Computed values

r²SCAN + spin-orbit coupling run on triclinic Ag5 As1 Se4 (space group #1) (remark: The undoped crystal's own electrons and holes change the coefficient by 10 μV/K or more up to 10¹⁸ per cm³ at 900 K, and the second set's often at heavier doping and lower temperature too. Those values hang on the gap, and on giving electrons and holes the same relaxation time. r2SCAN usually makes a gap too narrow. HSE06 gives these bands a gap of 1.52 eV) finished: undoped Seebeck coefficient (best conducting, 600 K) = -218 μV/K, undoped Seebeck coefficient (best conducting, 900 K) = -196 μV/K, undoped Seebeck coefficient (second, 600 K) = -810 μV/K, undoped Seebeck coefficient (second, 900 K) = -583 μV/K, undoped Seebeck coefficient (third, 600 K) = -387 μV/K, undoped Seebeck coefficient (third, 900 K) = -337 μV/K
r²SCAN + spin-orbit coupling run on HoCuGe (space group P63/mmc) (remark: The undoped crystal's own electrons and holes change the coefficient by 10 μV/K or more up to 10²¹ per cm³ at 300 K, up to 10²¹ at 600 K and up to 10²¹ at 900 K, and the second set's often at heavier doping and lower temperature too. Those values, of which some even have their sign reversed, hang on the overlap, and on giving electrons and holes the same relaxation time. r2SCAN can close a real gap. In the DFT code and without spin-orbit coupling, HSE06 gives these bands no gap) finished: undoped Seebeck coefficient (a, 300 K) = -15 μV/K, undoped Seebeck coefficient (a, 600 K) = -26 μV/K, undoped Seebeck coefficient (a, 900 K) = -31 μV/K, undoped Seebeck coefficient (c, 300 K) = -5 μV/K, undoped Seebeck coefficient (c, 600 K) = -22 μV/K, undoped Seebeck coefficient (c, 900 K) = -41 μV/K
r²SCAN + spin-orbit coupling run on monoclinic As1 In1 S1 (space group #11) (remark: The undoped crystal's own electrons and holes change the coefficient by 10 μV/K or more up to 10²⁰ per cm³ at 300 K, up to 10²⁰ at 600 K and up to 10²⁰ at 900 K, and the second set's often at heavier doping and lower temperature too. Those values, of which some even have their sign reversed, hang on the overlap, and on giving electrons and holes the same relaxation time. r2SCAN can close a real gap. HSE06 gives these bands no gap) finished: undoped Seebeck coefficient (900 K) = -16 μV/K
r²SCAN + spin-orbit coupling run on hexagonal Ag1 Au1 In2 O4 (space group #187) (remark: The undoped crystal's own electrons and holes change the coefficient by 10 μV/K or more up to 10²⁰ per cm³ at 300 K, up to 10²¹ at 600 K and up to 10²¹ at 900 K, and the second set's often at heavier doping and lower temperature too. Those values hang on the overlap, and on giving electrons and holes the same relaxation time. r2SCAN can close a real gap. HSE06 gives these bands a gap of 0.59 eV) finished: undoped Seebeck coefficient (300 K) = 63 μV/K, undoped Seebeck coefficient (600 K) = 35 μV/K, undoped Seebeck coefficient (900 K) = 23 μV/K
r²SCAN + spin-orbit coupling run on tetragonal Cu1 In1 Pt2 (space group #123) (remark: The undoped crystal's own electrons and holes change the coefficient by 10 μV/K or more up to 10²¹ per cm³ at 300 K, up to 10²¹ at 600 K and up to 10²¹ at 900 K, and the second set's often at heavier doping and lower temperature too. Those values hang on the overlap, and on giving electrons and holes the same relaxation time) finished: undoped Seebeck coefficient (a, 300 K) = 2 μV/K, undoped Seebeck coefficient (a, 600 K) = 5 μV/K, undoped Seebeck coefficient (a, 900 K) = 7 μV/K, undoped Seebeck coefficient (c, 300 K) = -1 μV/K, undoped Seebeck coefficient (c, 600 K) = -3 μV/K, undoped Seebeck coefficient (c, 900 K) = -5 μV/K
r²SCAN + spin-orbit coupling run on PrRhC2 (space group Amm2) (remark: The undoped crystal's own electrons and holes change the coefficient by 10 μV/K or more up to 10²¹ per cm³ at 300 K, up to 10²¹ at 600 K and up to 10²¹ at 900 K, and the second set's often at heavier doping and lower temperature too. Those values, of which some even have their sign reversed, hang on the overlap, and on giving electrons and holes the same relaxation time. r2SCAN can close a real gap) finished: undoped Seebeck coefficient (300 K) = -7 μV/K, undoped Seebeck coefficient (600 K) = -14 μV/K, undoped Seebeck coefficient (900 K) = -18 μV/K
r²SCAN + spin-orbit coupling run on rhombohedral Cu1 O3 Ta1 (space group #148) (remark: The undoped crystal's own electrons and holes change the coefficient by 10 μV/K or more up to 10¹⁸ per cm³ at 900 K, and the second set's often at heavier doping and lower temperature too. Those values hang on the gap, and on giving electrons and holes the same relaxation time. r2SCAN usually makes a gap too narrow. HSE06 gives these bands a gap of 2.93 eV; The holes are so heavy that they may hop rather than move in bands, which the calculation assumes) finished: undoped Seebeck coefficient (a, 900 K) = -718 μV/K, undoped Seebeck coefficient (c, 900 K) = -660 μV/K
r²SCAN + spin-orbit coupling run on trigonal Mo3 S4 Te2 (space group #156) (remark: The undoped crystal's own electrons and holes change the coefficient by 10 μV/K or more up to 10²⁰ per cm³ at 300 K, up to 10²¹ at 600 K and up to 10²¹ at 900 K, and the second set's often at heavier doping and lower temperature too. Those values, of which some even have their sign reversed, hang on the overlap, and on giving electrons and holes the same relaxation time. r2SCAN can close a real gap. HSE06 gives these bands no gap) finished: undoped Seebeck coefficient (a, 300 K) = 10 μV/K, undoped Seebeck coefficient (a, 600 K) = 0 μV/K, undoped Seebeck coefficient (a, 900 K) = -9 μV/K
r²SCAN + spin-orbit coupling run on tetragonal Ag2 P2 Si1 (space group #122) (remark: The undoped crystal's own electrons and holes change the coefficient by 10 μV/K or more up to 10¹⁸ per cm³ at 600 K and up to 10¹⁹ at 900 K, and the second set's often at heavier doping and lower temperature too. Those values, of which some even have their sign reversed, hang on the gap, and on giving electrons and holes the same relaxation time. r2SCAN usually makes a gap too narrow. HSE06 gives these bands a gap of 0.62 eV) finished: undoped Seebeck coefficient (a, 300 K) = -359 μV/K, undoped Seebeck coefficient (a, 600 K) = -224 μV/K, undoped Seebeck coefficient (a, 900 K) = -179 μV/K, undoped Seebeck coefficient (c, 300 K) = 440 μV/K, undoped Seebeck coefficient (c, 600 K) = 253 μV/K, undoped Seebeck coefficient (c, 900 K) = 184 μV/K
r²SCAN + spin-orbit coupling run on tetragonal Ag2 O4 Zn1 (space group #88) (remark: The undoped crystal's own electrons and holes change the coefficient by 10 μV/K or more up to 10¹⁹ per cm³ at 900 K, and the second set's often at heavier doping and lower temperature too. Those values, of which some even have their sign reversed, hang on the gap, and on giving electrons and holes the same relaxation time. r2SCAN usually makes a gap too narrow. HSE06 gives these bands a gap of 2.18 eV) finished: undoped Seebeck coefficient (a, 600 K) = 90 μV/K, undoped Seebeck coefficient (a, 900 K) = 62 μV/K, undoped Seebeck coefficient (c, 600 K) = -733 μV/K, undoped Seebeck coefficient (c, 900 K) = -526 μV/K
HSE06 + spin-orbit coupling run on monoclinic ordered Cd₀.₅Zn₀.₅Se (space group #8) finished: undoped Seebeck coefficient (best conducting, 900 K) = -643 μV/K, undoped Seebeck coefficient (second, 900 K) = -735 μV/K, undoped Seebeck coefficient (third, 900 K) = -744 μV/K
r²SCAN + spin-orbit coupling run on tetragonal ordered ZnSn₀.₅Si₀.₅P₂ (space group #82) finished: undoped Seebeck coefficient (900 K) = 106 μV/K
r²SCAN + spin-orbit coupling run on BaZnSbF (space group P4/nmm) (remark: The undoped crystal's own electrons and holes change the coefficient by 10 μV/K or more up to 10²⁰ per cm³ at 300 K, up to 10²⁰ at 600 K and up to 10²¹ at 900 K, and the second set's often at heavier doping and lower temperature too. Those values, of which some even have their sign reversed, hang on the overlap, and on giving electrons and holes the same relaxation time. r2SCAN can close a real gap) finished: undoped Seebeck coefficient (a, 300 K) = -7 μV/K, undoped Seebeck coefficient (a, 600 K) = 0 μV/K, undoped Seebeck coefficient (a, 900 K) = 4 μV/K
r²SCAN + spin-orbit coupling run on cubic ordered Ga₀.₈₇₅Al₀.₁₂₅Sb (space group #216) (remark: The undoped crystal's own electrons and holes change the coefficient by 10 μV/K or more up to 10¹⁸ per cm³ at 600 K and up to 10¹⁹ at 900 K, and the second set's often at heavier doping and lower temperature too. Those values, of which some even have their sign reversed, hang on the gap, and on giving electrons and holes the same relaxation time. r2SCAN usually makes a gap too narrow. HSE06 gives these bands a gap of 0.76 eV) finished: undoped Seebeck coefficient (300 K) = -450 μV/K, undoped Seebeck coefficient (600 K) = -221 μV/K, undoped Seebeck coefficient (900 K) = -162 μV/K
r²SCAN + spin-orbit coupling run on Ba2YGaTe5 (space group Cmc21) (remark: The undoped crystal's own electrons and holes change the coefficient by 10 μV/K or more up to 10¹⁸ per cm³ at 600 K and up to 10¹⁹ at 900 K, and the second set's often at heavier doping and lower temperature too. Those values, of which some even have their sign reversed, hang on the gap, and on giving electrons and holes the same relaxation time. r2SCAN usually makes a gap too narrow. HSE06 gives these bands a gap of 0.82 eV) finished: undoped Seebeck coefficient (a, 300 K) = -634 μV/K, undoped Seebeck coefficient (a, 600 K) = -403 μV/K, undoped Seebeck coefficient (a, 900 K) = -310 μV/K, undoped Seebeck coefficient (b, 300 K) = 582 μV/K, undoped Seebeck coefficient (b, 600 K) = 442 μV/K, undoped Seebeck coefficient (b, 900 K) = 396 μV/K
r²SCAN + spin-orbit coupling run on monoclinic In2 Te5 (space group #12) (remark: The undoped crystal's own electrons and holes change the coefficient by 10 μV/K or more up to 10¹⁹ per cm³ at 900 K, and the second set's often at heavier doping and lower temperature too. Those values hang on the gap, and on giving electrons and holes the same relaxation time. r2SCAN usually makes a gap too narrow) finished: undoped Seebeck coefficient (best conducting, 600 K) = -461 μV/K, undoped Seebeck coefficient (second, 600 K) = 72 μV/K, undoped Seebeck coefficient (second, 900 K) = -302 μV/K, undoped Seebeck coefficient (third, 600 K) = -38 μV/K, undoped Seebeck coefficient (third, 900 K) = -99 μV/K
r²SCAN + spin-orbit coupling run on orthorhombic Ag1 Nb3 O8 (space group #72) finished: undoped Seebeck coefficient (900 K) = -541 μV/K
r²SCAN + spin-orbit coupling run on Bi2PdO4 (space group P4/ncc) (remark: The undoped crystal's own electrons and holes change the coefficient by 10 μV/K or more up to 10¹⁹ per cm³ at 300 K, up to 10²⁰ at 600 K and up to 10²⁰ at 900 K, and the second set's often at heavier doping and lower temperature too. Those values hang on the gap, and on giving electrons and holes the same relaxation time. r2SCAN usually makes a gap too narrow. HSE06 gives these bands a gap of 1.43 eV) finished: undoped Seebeck coefficient (a, 300 K) = -462 μV/K, undoped Seebeck coefficient (a, 600 K) = -305 μV/K, undoped Seebeck coefficient (a, 900 K) = -263 μV/K, undoped Seebeck coefficient (c, 300 K) = 359 μV/K, undoped Seebeck coefficient (c, 600 K) = 244 μV/K, undoped Seebeck coefficient (c, 900 K) = 196 μV/K
HSE06 + spin-orbit coupling run on monoclinic ordered RuSb₀.₅As₁.₅ (space group #6) finished: undoped Seebeck coefficient (third, 300 K) = 230 μV/K, undoped Seebeck coefficient (third, 600 K) = 116 μV/K, undoped Seebeck coefficient (third, 900 K) = 55 μV/K
r²SCAN + spin-orbit coupling run on rhombohedral C (space group #166) (remark: The undoped crystal's own electrons and holes change the coefficient by 10 μV/K or more up to 10²⁰ per cm³ at 300 K, up to 10²⁰ at 600 K and up to 10²⁰ at 900 K, and the second set's often at heavier doping and lower temperature too. Those values, of which some even have their sign reversed, hang on the overlap, and on giving electrons and holes the same relaxation time. r2SCAN can close a real gap. HSE06 gives these bands no gap) finished: undoped Seebeck coefficient (300 K) = -4 μV/K, undoped Seebeck coefficient (600 K) = -4 μV/K, undoped Seebeck coefficient (900 K) = -3 μV/K
HSE06 + spin-orbit coupling run on tetragonal ordered Hg₀.₅Zn₀.₅S (space group #122) finished: undoped Seebeck coefficient (900 K) = -582 μV/K
HSE06 + spin-orbit coupling run on trigonal Al1 Ca1 H1 Si1 (space group #156) finished: undoped Seebeck coefficient (a, 600 K) = -359 μV/K, undoped Seebeck coefficient (a, 900 K) = -270 μV/K, undoped Seebeck coefficient (c, 600 K) = 338 μV/K, undoped Seebeck coefficient (c, 900 K) = 179 μV/K
r²SCAN + spin-orbit coupling run on hexagonal Ba1 O3 Pd1 (space group #186) finished: undoped Seebeck coefficient (900 K) = 161 μV/K
r²SCAN + spin-orbit coupling run on CuScHfSe4 (space group Imma) (remark: The undoped crystal's own electrons and holes change the coefficient by 10 μV/K or more up to 10¹⁹ per cm³ at 300 K, up to 10²⁰ at 600 K and up to 10²⁰ at 900 K, and the second set's often at heavier doping and lower temperature too. Those values, of which some even have their sign reversed, hang on the gap, and on giving electrons and holes the same relaxation time. r2SCAN usually makes a gap too narrow. HSE06 gives these bands a gap of 0.47 eV) finished: undoped Seebeck coefficient (300 K) = -18 μV/K, undoped Seebeck coefficient (600 K) = -5 μV/K, undoped Seebeck coefficient (900 K) = 0 μV/K
HSE06 + spin-orbit coupling run on LaPS (space group Pnma) finished: undoped Seebeck coefficient (a, 600 K) = -364 μV/K, undoped Seebeck coefficient (a, 900 K) = -266 μV/K, undoped Seebeck coefficient (b, 600 K) = -519 μV/K, undoped Seebeck coefficient (b, 900 K) = -349 μV/K, undoped Seebeck coefficient (c, 600 K) = -621 μV/K, undoped Seebeck coefficient (c, 900 K) = -434 μV/K
HSE06 + spin-orbit coupling run on tetragonal Ba2 Hf1 S2 Se2 (space group #139) finished: undoped Seebeck coefficient (600 K) = -597 μV/K, undoped Seebeck coefficient (900 K) = -475 μV/K
HSE06 + spin-orbit coupling run on triclinic Nb3 S5 (space group #1) finished: undoped Seebeck coefficient (300 K) = 10 μV/K, undoped Seebeck coefficient (600 K) = 16 μV/K, undoped Seebeck coefficient (900 K) = 32 μV/K
r²SCAN + spin-orbit coupling run on monoclinic ordered CuGaTe₀.₅S₁.₅ (space group #5) (remark: The undoped crystal's own electrons and holes change the coefficient by 10 μV/K or more up to 10¹⁸ per cm³ at 900 K, and the second set's often at heavier doping and lower temperature too. Those values hang on the gap, and on giving electrons and holes the same relaxation time. r2SCAN usually makes a gap too narrow. HSE06 gives these bands a gap of 1.74 eV) finished: undoped Seebeck coefficient (best conducting, 600 K) = -442 μV/K, undoped Seebeck coefficient (best conducting, 900 K) = -342 μV/K, undoped Seebeck coefficient (second, 600 K) = -556 μV/K, undoped Seebeck coefficient (second, 900 K) = -379 μV/K, undoped Seebeck coefficient (third, 600 K) = -636 μV/K, undoped Seebeck coefficient (third, 900 K) = -402 μV/K
r²SCAN + spin-orbit coupling run on hexagonal Hg1 S1 (space group #176) (remark: The undoped crystal's own electrons and holes change the coefficient by 10 μV/K or more up to 10¹⁸ per cm³ at 300 K, up to 10¹⁹ at 600 K and up to 10²⁰ at 900 K, and the second set's often at heavier doping and lower temperature too. Those values, of which some even have their sign reversed, hang on the gap, and on giving electrons and holes the same relaxation time. r2SCAN usually makes a gap too narrow. HSE06 gives these bands a gap of 0.67 eV) finished: undoped Seebeck coefficient (300 K) = -49 μV/K, undoped Seebeck coefficient (600 K) = -43 μV/K, undoped Seebeck coefficient (900 K) = -48 μV/K
HSE06 + spin-orbit coupling run on tetragonal Bi2 Ni4 Sb2 Zr3 (space group #121) finished: undoped Seebeck coefficient (300 K) = 62 μV/K, undoped Seebeck coefficient (600 K) = -16 μV/K, undoped Seebeck coefficient (900 K) = -57 μV/K
r²SCAN + spin-orbit coupling run on monoclinic K1 O3 Pd1 Pr1 (space group #12) (remark: The undoped crystal's own electrons and holes change the coefficient by 10 μV/K or more up to 10¹⁸ per cm³ at 600 K and up to 10²⁰ at 900 K, and the second set's often at heavier doping and lower temperature too. Those values, of which some even have their sign reversed, hang on the gap, and on giving electrons and holes the same relaxation time. r2SCAN usually makes a gap too narrow. In the DFT code and without spin-orbit coupling, HSE06 gives these bands a gap of 2.33 eV) finished: undoped Seebeck coefficient (best conducting, 600 K) = -544 μV/K, undoped Seebeck coefficient (best conducting, 900 K) = -387 μV/K, undoped Seebeck coefficient (second, 600 K) = -620 μV/K, undoped Seebeck coefficient (second, 900 K) = -423 μV/K, undoped Seebeck coefficient (third, 600 K) = 161 μV/K, undoped Seebeck coefficient (third, 900 K) = 74 μV/K
HSE06 + spin-orbit coupling run on monoclinic Ba2 Ga1 Ge1 N1 (space group #11) finished: undoped Seebeck coefficient (third, 300 K) = -523 μV/K, undoped Seebeck coefficient (third, 600 K) = -364 μV/K, undoped Seebeck coefficient (third, 900 K) = -305 μV/K